{"compound": "Cr1 Mg6 O8 V1", "space_group": "P4/mmm", "method": "r2SCAN+U", "⟨q_Bader⟩(Mg) [e]": 1.75, "⟨q_Bader⟩(Cr) [e]": 1.40, "⟨q_Bader⟩(V) [e]": 1.45, "⟨q_Bader⟩(O) [e]": -1.67}